We ran DFT-PBEsol on CoPtPdNi5 in P4/mmm and found that its unit-cell volume is 92.97 Å³, its number of atoms in the cell is 8 and its volume per atom is 11.62 Å³.

We ran r2SCAN+rVV10 on Zr2B2Se in P63/mmc and found that its unit-cell volume (10 atoms) is 138.1 Å³.

When In2Ga2PAs3 in R3m is calculated with DFT-PBEsol, the unit-cell volume (hexagonal axes) is 593.5 Å³ and the number of formula units Z is 3.

When Sc2AgGa3 in P3m1 is calculated with DFT (r2SCAN), the unit-cell volume (6 atoms) is 110.2 Å³.